magnesium titanate (No. 160); DFT-r2SCAN; cell volume V (hexagonal axes): 176.0 Å³; number of formula units Z: 3; volume per atom: 11.74 Å³
La₂Rh₄CuNiB₂ (No. 139); DFT-r2SCAN; cell volume V: 302.5 Å³; number of formula units Z: 2
Co₂Ni₂GeSi₃ (No. 6); GFN1-xTB (tight binding); cell volume V (8 atoms): 103.4 Å³
KBa₂SbO (No. 123); DFT-HSE06; cell volume V (5 atoms): 153.5 Å³; volume per atom: 30.70 Å³
Al₅Si (No. 189); rev-vdW-DF2; cell volume V: 98.06 Å³; number of atoms in the cell: 6
Sr₂CaLaTe₄ (No. 10); r2SCAN+SOC; cell volume V: 282.1 Å³; number of atoms in the cell: 8
LuNbO₃ (No. 61); r2SCAN+rVV10; cell volume V: 488.4 Å³; number of atoms in the cell: 40
tetragonal CsAuI₃ perovskite (No. 139); DFT-HSE06; cell volume V: 893.6 Å³; number of atoms in the cell: 20
LaInS₃ (No. 62); r2SCAN+SOC; cell volume V (Z = 4): 472.1 Å³
Mg3Pt4Hg (P4/mmm); DFT-r2SCAN; cell volume V (8 atoms): 128.1 Å³
CaMn₃O₆ (No. 148); DFT-r2SCAN; cell volume V (hexagonal axes, Z = 6): 644.4 Å³
Mn3Si (Fm-3m); MACE-MPA-0 (machine-learned potential); cell volume V (16 atoms): 174.1 Å³; volume per atom: 10.88 Å³
Ni3N (P6322); DFT-PBE; cell volume V: 79.33 Å³; number of atoms in the cell: 8
tetragonal diplatinum silicide; PET-MAD (a learned potential that was trained on r2SCAN), at its own relaxed structure and not DFT's; cell volume V (6 atoms): 92.70 Å³
MgLu (No. 221); DFT (LDA); cell volume V: 47.26 Å³; number of atoms in the cell: 2
hcp germanium; DFT-PBE; cell volume V: 39.88 Å³; number of atoms in the cell: 2
Pb₈S₃Se₄Te (No. 160); DFT-PBEsol; cell volume V (hexagonal axes): 1340 Å³; number of atoms in the cell: 48
Ta₅AuS (No. 216); DFT-r2SCAN; cell volume V (112 atoms): 1977 Å³
CsNb₂O₄ (No. 123); DFT-r2SCAN; cell volume V: 288.1 Å³; number of formula units Z: 3; volume per atom: 13.72 Å³
Ca₃Al (No. 221); DFT-PBEsol; cell volume V: 122.7 Å³; number of formula units Z: 1
HfTiCu (No. 107); DFT-r2SCAN; cell volume V (Z = 2): 101.1 Å³
LaAuInGa₂ (No. 44); PET-MAD-S 1.6 (machine-learned potential); cell volume V (Z = 2): 219.8 Å³; volume per atom: 21.98 Å³
Ga4Al2N3AsP2 (R3); DFT-r2SCAN; cell volume V (hexagonal axes, 36 atoms): 562.2 Å³
LiMg₄AlV₄O₁₀ (No. 2); r2SCAN+U; cell volume V: 565.8 Å³; number of formula units Z: 3